First-principles data

pyrochlore In$_{2}$Ge$_{2}$O$_{7}$, self-trapped hole polaron; DFT-r2SCAN; E$_{trap}$: 0.65 eV; energy level above the valence band maximum: 2.16 eV; lattice distortion energy: 1.51 eV
InGe [Fm$\bar{3}$m]; DFT-r2SCAN; magnetic moment per atom: 0.0 Bohr magnetons per atom
SnBeCu$_{2}$S$_{4}$ [I$\bar{4}$2m]; r²SCAN+rVV10; magnetic moment per atom: 0.0 Bohr magnetons per atom
Sr2Zn3InGa4 [P-4m2]; DFT-r2SCAN (remark: metallic, and in good metals electrons carry most of the heat); bulk-to-shear modulus ratio: 1.54; longitudinal speed of sound: 4.22 km s⁻¹; transverse acoustic velocity: 2.49 km s⁻¹; average sound speed v$_{avg}$: 2.76 km s⁻¹; Debye temp.: 297 K; theoretical minimum κ$_{L}$: 0.67 W/m·K